First-principles data

* WSi (P213): DFT (PBEsol) dimensionless electron–phonon coupling λel-ph 0.913, electron MFP at 300 K 1.849 nm
* trigonal Zr3TiIn2C2 (P3m1): DFT (PBEsol) (remark: doubtful) dimensionless electron–phonon coupling λel-ph 0.155
* B2 RuAl: DFT (PBEsol) dimensionless electron–phonon coupling λel-ph 0.358, electron MFP at 300 K 8.999 nm